Calculated properties

crystal, space group, theory, result
Cu3Ag2Al8, Cmmm, r2SCAN, energy above the convex hull 68 meV atom⁻¹; cohesive energy Ec 3.64 eV/atom; density of states at the Fermi level 0.22 per eV per atom; unrenormalised electronic heat capacity coefficient 6.6 mJ/(mol K²); crystal density 4.94 g cm⁻³
Nb3Mn2Al3, Immm, r2SCAN, energy above the convex hull 66 meV atom⁻¹; cohesive energy Ec 4.82 eV/atom; density of states at the Fermi level 0.51 per eV per atom; unrenormalised electronic heat capacity coefficient 9.60 mJ/(mol K²); crystal density 6.13 g cm⁻³
BaCd2Ge2, I4/mmm, r2SCAN, energy above the convex hull 0.0 meV atom⁻¹; cohesive energy Ec 2.81 eV/atom; density of states at the Fermi level 0.17 per eV per atom; unrenormalised electronic heat capacity coefficient 2.05 mJ/(mol K²); crystal density 6.71 g cm⁻³
Hf2Pd3Zn2, C2/m, r2SCAN, energy above the convex hull 69 meV atom⁻¹; cohesive energy Ec 4.58 eV/atom; density of states at the Fermi level 0.41 per eV per atom; unrenormalised electronic heat capacity coefficient 6.72 mJ/(mol K²); crystal density 11.42 g cm⁻³; formation energy per atom including spin-orbit coupling -0.582 eV/atom